crystal & space group & functional & result \\
\hline
trigonal CdHfN$_{2}$ & P3m1 & r²SCAN & unit cell volume (Z = 1) 54.55 Å³ \\
rhombohedral Pb$_{2}$In$_{2}$STe$_{4}$ & R3m & r2SCAN+rVV10 & unit cell volume (hexagonal axes, 27 atoms) 841.3 Å³; volume per atom 31.16 Å³ \\
Tl2CO3 & C2/m & r²SCAN & unit cell volume 435.3 Å³; number of atoms in the cell 24 \\
cubic Laves phase YIr$_{2}$ & - & GGA-PBEsol & unit cell volume 420.8 Å³; number of formula units Z 8 \\
CdHgZn2S4 & P3m1 & PBEsol+D3(BJ) & unit cell volume 349.6 Å³; number of formula units Z 2 \\
trigonal In$_{3}$P$_{2}$As & P3m1 & LDA & unit cell volume (Z = 1) 155.3 Å³; volume per atom 25.88 Å³ \\
KNiPuSe3 & P21/m & r2SCAN+rVV10 & unit cell volume 327.5 Å³; number of formula units Z 2 \\
tetragonal Ga$_{2}$BAs$_{2}$Sb & I$\bar{4}$m2 & MACE-MPA-0 (machine-learned potential) & unit cell volume 258.9 Å³; number of formula units Z 2 \\
orthorhombic Pd$_{2}$AuBi$_{2}$ & Immm & r²SCAN & unit cell volume (10 atoms) 211.2 Å³ \\
BaMg5Sb4 & P-3m1 & r2SCAN+rVV10 & unit cell volume (Z = 1) 289.8 Å³; volume per atom 28.98 Å³ \\
HfZrSi2S2 & Imma & GGA-PBEsol & unit cell volume (24 atoms) 393.1 Å³; volume per atom 16.38 Å³ \\
CaIr3BeB & P-6m2 & r²SCAN & unit cell volume 82.20 Å³; number of formula units Z 1 \\
tetragonal La$_{2}$MgCoSb & P4/mmm & r2SCAN+rVV10 & unit cell volume 130.2 Å³; number of atoms in the cell 5 \\
monoclinic SrBi$_{2}$O$_{4}$ & C2/m & r2SCAN+rVV10 & unit cell volume (Z = 4) 497.3 Å³ \\
tetragonal Nb$_{2}$MoW$_{3}$Cr$_{2}$N$_{4}$ & I4mm & GGA-PBEsol & unit cell volume 280.2 Å³; number of formula units Z 2 \\
hexagonal KCdGeO$_{3}$F & P$\bar{6}$m2 & GGA-PBEsol & unit cell volume (7 atoms) 119.1 Å³; volume per atom 17.01 Å³ \\